Computed values

At the r2SCAN+rVV10 level, Cu2MnSnTe4 (No. 121) shows a me* in the ab plane of 0.22 m_0 and a me* along c of 0.24 m_0.
At the r2SCAN+rVV10 level, PuHBr4 (No. 2) shows an effective electron mass at 16° to the b* axis of 3.9 m_0 and an electron effective mass in a direction tilted 16 degrees from the a axis of 21 m_0.
At the r2SCAN+rVV10 level, Cs2YbBrCl3 (No. 107) shows a me* in the ab plane of 0.40 m_0 and a me* along c of 0.43 m_0.
At the r2SCAN level, zirconium oxide phosphate (No. 64) shows a me* along b of 1.2 m_0 and an electron effective mass along a of 1.5 m_0.